CO2 in R-3m
functional: r2SCAN+rVV10
total magnetic moment: 0.00 μB per formula unit

Ba3Hg10In in Immm
functional: r2SCAN+rVV10
total magnetic moment: 0.00 μB per formula unit

Li4MoO5 in P-1, triclinic
functional: r²SCAN
total magnetic moment: 0.00 μB per formula unit

C15 YbNi2
functional: r²SCAN
total magnetic moment: 0.6 μB per formula unit

In7Si2 in P2_1/m, monoclinic
functional: r²SCAN
total magnetic moment: 0.00 μB per formula unit

B1 plutonium monoselenide
functional: PBEsol+SOC
remark: another spin order may be lower
total magnetic moment: 5.1 μB per formula unit

Mn3Cr3Ti2O16 in P1, triclinic
functional: r2SCAN+U
total magnetic moment: 15.00 μB per formula unit

LiHf6Zr10O29N in P1, triclinic
functional: r²SCAN
total magnetic moment: 0.00 μB per formula unit

indium(I) bromide in Cmcm, orthorhombic
functional: r²SCAN
total magnetic moment: 0.00 μB per formula unit

Li3Mn2TaO6 in Fddd, orthorhombic
functional: r2SCAN+U
total magnetic moment: 0.00 μB per formula unit

Mn2BC in Cmcm
functional: r²SCAN
total magnetic moment: 0.00 μB per formula unit

Y3SnSe2 in C2/c, monoclinic
functional: r²SCAN
total magnetic moment: 0.00 μB per formula unit

Fe4C2AsSe in P-6m2, hexagonal
functional: r2SCAN+rVV10
remark: another spin order may be lower
total magnetic moment: 6.43 μB per formula unit

orthorhombic Mo4O11 in Pnma, orthorhombic
functional: HSE06
total magnetic moment: 0.33 μB per formula unit

Sc6NbTe7Br7 in C2, monoclinic
functional: r2SCAN+D4
remark: the magnetic order is undecided
total magnetic moment: 2.00 μB per formula unit

TiVRuAl in F-43m, cubic
functional: r²SCAN
total magnetic moment: 2.6 μB per formula unit